Simulation summary

Q: What does r2SCAN+rVV10 give for I-42d AgAlSe2(110) on R-3m YOF(0001)?
A: The work of interfacial separation is 0.592 J m-2, the shortest film–substrate distance is 1.72 angstrom and the interface dipole potential step ΔV is 1.49 eV.

Q: What does r2SCAN+rVV10 give for a tetragonal ZrH2 (101)/tetragonal Nd2O2Te (101) stack (remark: this method failed a lab check: work of separation)?
A: The work of interfacial separation is 0.84 J m-2.

Q: What does r2SCAN+rVV10 give for a cubic HfC (100)/cubic Pt (111) stack?
A: The work of interfacial separation is 3.67 J m-2, the shortest film–substrate distance is 2.08 angstrom and the work function difference (HfC minus Pt) is -1.60 eV.

Q: What does r2SCAN+rVV10 give for a hexagonal TaB2 (10-11)/cubic AlP (110) stack (remark: this method failed a lab check: work of separation)?
A: The work of interfacial separation is 1.54 J m-2.